formula	space group	method	remark	result
MnIr2Au2Al	P4mm, no. 99	r2SCAN	-	total magnetic moment 0.00 μB/formula unit
MoCoB	Pnma, no. 62	r²SCAN+rVV10	-	magnetic moment 0.00 μB per formula unit
titanium(III) phosphide (TiP)	Fm-3m, no. 225	r²SCAN+rVV10	-	magnetic moment 0.00 μB per formula unit
Mn2PtPd	Pmmm, no. 47	PBEsol	not the ground state	magnetic moment per formula unit 8.76 μB
K2NiF4-type La2NiO4	-	LDA	-	total magnetic moment 0.4 μB/formula unit
KAcTc2O6	Fm-3m, no. 225	r²SCAN+rVV10	-	net magnetic moment 0.00 μB per formula unit
B2 uranium monoarsenide	-	LDA	-	net magnetic moment 2.33 μB per formula unit
NbRu2Fe	P4/mmm	optB86b-vdW+SOC	other calculations of this phase find no net moment	net magnetic moment 4.04 μB/formula unit
InVF6	Fm-3m	TPSS	-	net moment per formula unit 2.0 μB
Ag2MnPuO6	P-1, no. 2	r²SCAN+U	-	total magnetic moment 5.0 μB/formula unit
Sc3VO4Cl4	Fmm2	r²SCAN+D3(BJ)	another spin order may be lower	magnetic moment 2.00 μB/formula unit
BaSm2CuO5	Pnma, no. 62	r²SCANh	in its own antiferromagnetic order; 4f moments left out	net magnetic moment 0.00 μB/formula unit